First-principles data

r2SCAN meta-GGA run on O₄Rb₂W (No. 12) finished: G = 10 GPa, Young's modulus E = 27 GPa
r²SCAN+rVV10 run on Cl₄LiLu (No. 13) finished: atomic volume = 23.2 Å^3/atom